Simulation summary

At the the study of adsorption in BEEF-vdW (on RPBE's structures) level, the (10-11) surface of TmZnAlGe2 (P3m1) (slab: large) shows a spread of the adsorption energy of H over BEEF-vdW's ensemble of 0.22 eV, a spread of the adsorption energy of CO over BEEF-vdW's ensemble of 0.14 eV and a spread of the adsorption energy of H less that of CO over BEEF-vdW's ensemble of 0.16 eV.